Simulation summary

CaMgSe2 (R-3m) / PBEsol / unit-cell volume (hexagonal axes, Z = 3): 272.5 Å³
CaN2Ta (R-3m) / SG4 / unit cell volume (hexagonal axes): 141.8 Å³ / number of atoms in the cell: 12
BiInO3 (Pna21) / HSE06+D3 / unit cell volume: 273.0 Å³ / number of formula units Z: 4
SSe3V2 (Pmn21) / rev-vdW-DF2 / unit cell volume: 230.4 Å³ / number of formula units Z: 2 / volume per atom: 19.20 Å³